[HSE06 hybrid DFT] beta-Ga2O3 [C2/m], Cl on O's site next to F on O's site (remark: shallow levels aren't counted): lowest-energy charge state throughout the bandgap = 2 e